Ge2 Pd1 Sr8 in C2/m by DFT (r2SCAN) => formation energy per atom -0.38 eV per atom
Cu2FeGaSe4 in I-42m by DFT (r2SCAN) (remark: doubtful: it includes the strain energy of another functional's geometry) => formation energy per atom -0.44 eV per atom
In1 Rh3 Se2 Sn1 in R-3m by r²SCAN+rVV10 => formation energy per atom -0.53 eV per atom
ordered Hf0.5Zr1.5Cu in P4mm by DFT (PBEsol) => formation energy per atom -0.14 eV per atom
B2 F8 Fe1 in C2/m by r²SCAN+U+rVV10 => formation energy per atom -2.88 eV per atom
N4 Sc3 Ti1 in Cmmm by DFT (r2SCAN) => formation energy per atom -2.12 eV per atom
Cu1 La1 O1 Sb1 in P4/nmm by r²SCAN+rVV10 => formation energy per atom -1.86 eV per atom
Br3 Cl4 Cs4 I1 Sr2 in Amm2 by DFT (r2SCAN) => formation energy per atom -2.40 eV per atom
C22H28Cd3N2O14P2 in P-1 by r²SCAN+rVV10 => formation energy per atom -0.61 eV per atom
Ba6 In2 Mg1 in C2/m by DFT (r2SCAN) => formation energy per atom -0.29 eV per atom
C4H4N2O2 in Pbca by r²SCAN+rVV10 => formation energy per atom -0.20 eV per atom
N5 Sr2 Zr2 in P4/mmm by SG4 => formation energy per atom -0.79 eV per atom
LaBO3 in Pnma by hybrid DFT (HSE06) => formation energy per atom -3.22 eV per atom
MnSeF in P3m1 by MS-PBEl (remark: doubtful: it includes the strain energy of another functional's geometry) => formation energy per atom -1.28 eV per atom
Pm2Mo3O12 in C2/c by hybrid DFT (HSE06) => formation energy per atom -2.53 eV per atom
S4 Sb1 Y1 in P-1 by r²SCAN+rVV10 => formation energy per atom -1.02 eV per atom